Compound	Space group	Method	Remark	Result
HfTaSi	No. 129	AM05	-	cell volume V 104.1 Å³; number of atoms in the cell 6
CaZr2Pt2	I4/mmm	r2SCAN	-	cell volume V 230.7 Å³; number of formula units Z 2
Rb$_{3}$PrPm$_{2}$O$_{6}$	No. 12	r2SCAN	-	cell volume V 450.7 Å³; number of atoms in the cell 24
ScTaAu$_{8}$	No. 83	r2SCAN	-	cell volume V (10 atoms) 174.6 Å³
PbBi2ZrO6	R32	MACE-MPA-0 (machine-learned potential)	-	cell volume V (hexagonal axes) 502.5 Å³; number of atoms in the cell 30
C$_{7}$H$_{6}$N$_{4}$S$_{3}$	No. 2	rVV10	doubtful: the cell isn't fully relaxed	cell volume V 473.0 Å³; number of atoms in the cell 40; volume per atom 11.82 Å³
TiGaB	No. 187	r2SCAN	-	cell volume V 36.50 Å³; number of formula units Z 1; volume per atom 12.17 Å³
ZrGeSi	C2/c	r2SCAN	-	cell volume V 208.1 Å³; number of atoms in the cell 12; volume per atom 17.34 Å³
MnIr	No. 65	MACE-MPA-0 (machine-learned potential)	not the ground state	cell volume V 110.3 Å³; number of formula units Z 4
sphalerite-type CdSe	-	bond-order (force field)	-	cell volume V (Z = 4) 220.8 Å³
HfCuGe	I4/mmm	r2SCAN	-	cell volume V 190.8 Å³; number of formula units Z 4
In$_{6}$SbPTe$_{4}$	No. 12	HSEsol	-	cell volume V 644.2 Å³; number of formula units Z 2; volume per atom 26.84 Å³
Y$_{8}$WSi$_{7}$O$_{28}$	No. 8	r2SCAN0	-	cell volume V 1157 Å³; number of formula units Z 2
NbFe$_{4}$Sn	No. 216	r2SCAN	-	cell volume V 338.9 Å³; number of formula units Z 4
YLuZn$_{2}$P$_{2}$O$_{2}$	No. 10	r2SCAN	-	cell volume V (16 atoms) 257.8 Å³
Hf$_{3}$Co$_{3}$Ge$_{2}$Si	No. 174	MACE-MPA-0 (machine-learned potential)	-	cell volume V (Z = 1) 135.3 Å³; volume per atom 15.03 Å³
Pt$_{2}$AuCu	No. 166	PET-OMAD-S (machine-learned potential)	-	cell volume V (hexagonal axes) 176.3 Å³; number of atoms in the cell 12
TiCu$_{2}$Zn$_{3}$	No. 194	r2SCAN	-	cell volume V 163.7 Å³; number of atoms in the cell 12
NbGe6	P-1	r2SCAN	-	cell volume V 1418 Å³; number of formula units Z 10; volume per atom 20.26 Å³
MnNi$_{2}$Be$_{2}$	No. 107	r2SCAN+rVV10	-	cell volume V (10 atoms) 96.70 Å³
Cd$_{2}$Zn$_{5}$HgS$_{2}$Te$_{6}$	No. 38	r2SCAN	-	cell volume V 910.3 Å³; number of atoms in the cell 32
distorted perovskite CaHfS$_{3}$	-	PBEsol	-	cell volume V 424.2 Å³; number of atoms in the cell 20
Ta$_{2}$CN	No. 123	PBEsol	-	cell volume V (Z = 1) 42.92 Å³
Ba4Hf2ZrTiS12	I4mm	r2SCAN	-	cell volume V 980.9 Å³; number of atoms in the cell 40
Ta$_{3}$VO$_{10}$	No. 38	r2SCAN+rVV10	-	cell volume V (28 atoms) 449.8 Å³; volume per atom 16.07 Å³
Ti3VN4	Cmmm	r2SCAN	-	cell volume V 150.2 Å³; number of formula units Z 2; volume per atom 9.390 Å³
HfSi$_{2}$	No. 70	PBEsol	-	cell volume V 377.5 Å³; number of formula units Z 8
β-cristobalite SiO$_{2}$	No. 122	PBEsol	-	cell volume V 183.9 Å³; number of atoms in the cell 12
YGa$_{2}$	No. 227	PBEsol	-	cell volume V (24 atoms) 453.9 Å³
Ir$_{7}$Ni$_{2}$	No. 162	r2SCAN+rVV10	-	cell volume V (9 atoms) 120.7 Å³
MnOs2O6	R3	r2SCAN+U	-	cell volume V (hexagonal axes, Z = 3) 309.7 Å³
Mg$_{3}$ZnGe$_{8}$	No. 166	r2SCAN	-	cell volume V (hexagonal axes) 738.9 Å³; number of atoms in the cell 36; volume per atom 20.52 Å³